PET-OMAD-S (machine-learned potential) run on HfZrCO [P4/mmm] finished: lowest Γ-point phonon frequency excluding acoustic modes (imaginary reported as negative) = 159.0 cm^-1, average linear CTE at 300 K = 7.754 ppm/K, α_⊥c(300 K) = 9.827 ppm/K, linear thermal expansion coefficient parallel to the c axis at 300 K = 3.608 ppm/K, Grüneisen γ(300 K) = 1.786, C_p at 300 K = 82.44 J/(mol K)